1. C₁₄H₈CuF₄O₅ in P1̄, triclinic: r²SCAN+rVV10 Bader volume averaged over Cu sites 9.1 Å³, Bader volume averaged over H sites 5.4 Å³, Bader volume averaged over C sites 9.5 Å³, Bader volume averaged over O sites 15.7 Å³, Bader volume averaged over F sites 15.7 Å³
2. CaAl2Si6O16·5H2O in P21: r²SCAN heat of formation -2.35 eV per atom
3. Pd₂Y₃Si₃ in Cmcm, orthorhombic, conduction electrons: HSE06+SOC S at carrier concentration 1e+18 cm⁻³ and T = 300 K 3 μV/K, S at carrier concentration 1e+19 cm⁻³ and T = 300 K 3 μV/K, S at carrier concentration 1e+20 cm⁻³ and T = 300 K 3 μV/K
4. AuCd-type PtNb: PET-OMat-S (machine-learned potential) volume per atom 16.6 Å^3/atom
5. PtRb₂Cl₂F₄ in I4/mmm, tetragonal: optB86b-vdW volume per atom 20.1 Å^3/atom
6. C4H4Cl2HgN2O in P21/c: HSE06+D3 computed electronic band gap 4.07 eV
7. Sc3B4 in Immm: r²SCAN+rVV10 total magnetic moment per atom 0.12 Bohr magnetons per atom
8. Ga₃SbSe₂Te₄ in Pm, monoclinic: LDA (remark: doubtful: it includes the strain energy of another functional's geometry) heat of formation -0.22 eV per atom